First-principles data

According to HSE06 + SOC, hole carriers in CdInPS in R3m has a (S²σ/τ)_max at room temperature of 8.5 ×10¹⁰ W/(m K² s), a (S²σ/τ)_max at T = 600 K of 25 ×10¹⁰ W/(m K² s) and a (S²σ/τ)_max at T = 900 K of 47 ×10¹⁰ W/(m K² s).
At the r²SCAN level, NaCl-type silver(I) fluoride (remark: elastically unstable) shows an elastic constant C11 of 101 GPa, an elastic constant C12 of 62.6 GPa and an elastic constant C44 of -3.1 GPa.